Simulation summary

| crystal | space group | functional | result |
|---|---|---|---|
| Ac2Se2Te | P-3m1 | DFT-PBEsol | unit cell volume (Z = 1) 172.0 Å³ |
| bismuth sulfide bromide | Pnma, #62 | PBE+D3 | cell volume V 359.8 Å³; number of atoms in the cell 12; volume per atom 29.98 Å³ |
| NaIrSnH6 | F-43m, #216 | DFT (r2SCAN) | conventional cell volume 393.8 Å³; number of formula units Z 4 |
| La2BN3 | Cmcm, #63 | DFT (r2SCAN) | unit cell volume 343.7 Å³; number of atoms in the cell 24 |
| Ga8SbAs7 | P-42m | r2SCAN+rVV10 | conventional cell volume 371.2 Å³; number of formula units Z 1 |
| Sn3Pb4Si3 | Imm2 | DFT-PBEsol | unit-cell volume 644.3 Å³; number of formula units Z 2 |
| HfTa3Pd2Sb6 | Fmm2, #42 | hybrid DFT (HSE06) | unit-cell volume 986.5 Å³; number of formula units Z 4 |
| yttrium niobate | P-4m2, #115 | revPBE | unit cell volume (Z = 1) 72.64 Å³ |
| half-Heusler LiAlGe | - | DFT (LDA) | unit cell volume (12 atoms) 204.9 Å³ |
| Ta16Ru7 | I4/mmm | DFT (r2SCAN) | cell volume V 764.1 Å³; number of formula units Z 2 |
| IrSn2 | P42/mnm, #136 | PET-OMat-S (machine-learned potential) | cell volume 152.2 Å³; number of formula units Z 2 |
| tetragonal calcium titanium oxide | I4/mcm, #140 | DFT (r2SCAN) | unit-cell volume (20 atoms) 224.9 Å³; volume per atom 11.25 Å³ |
| HfTa3O6 | R-3, #148 | PET-OMat-S (machine-learned potential) | unit cell volume (hexagonal axes) 850.9 Å³; number of formula units Z 6 |
| RuIr | R-3m | LAK | unit cell volume (hexagonal axes, Z = 3) 85.99 Å³ |
| Hf2TaC2N | P-3m1, #164 | DFT-PBEsol | conventional cell volume 68.94 Å³; number of atoms in the cell 6 |
| Pb2LuNbO6 | R3, #146 | r2SCAN+rVV10 | volume of the conventional unit cell (hexagonal axes, 30 atoms) 424.2 Å³ |
| RuRh2Al3 | P4/mmm, #123 | PET-OMat-S (machine-learned potential) | cell volume V 81.03 Å³; number of formula units Z 1; volume per atom 13.50 Å³ |
| wolframite-type nickel molybdate | - | hybrid DFT (HSE06) | volume of the unit cell 127.2 Å³; number of atoms in the cell 12 |
| Mo3Te2Se4 | C2/c, #15 | r2SCAN+rVV10 | volume of the conventional unit cell 810.4 Å³; number of atoms in the cell 36 |
| HgPt2I6 | I4/mcm | r2SCAN+rVV10 | volume of the unit cell (36 atoms) 1463 Å³ |
| W2RhAl | I4/mmm, #139 | DFT-PBEsol | unit cell volume (Z = 2) 117.5 Å³ |
| Cs2RbTlCl4 | P2/m, #10 | r2SCAN+rVV10 | cell volume V 297.9 Å³; number of formula units Z 1; volume per atom 37.24 Å³ |
| LiHf2Al5 | Pbam, #55 | DFT (r2SCAN) | unit-cell volume 267.2 Å³; number of formula units Z 2; volume per atom 16.70 Å³ |
| cadmium(II) chloride | R-3m, #166 | r2SCAN+D4 | cell volume V (hexagonal axes, 9 atoms) 225.8 Å³ |